Computed values

formula  space group  case  method  E_vac − E_CBM [eV]
Mn2 O6 Ti1(10-10) slab  P-31m, No. 162  outermost layer a half layer of MnO₂, subsurface a half layer of MnO₂ and TiO₂, from the bulk band edges  HSE06  5.3
Ba3 Ge1 O5(100) slab  P4/ncc, No. 130  outermost layer Ba, subsurface O, from the bulk band edges  r2SCAN  -0.4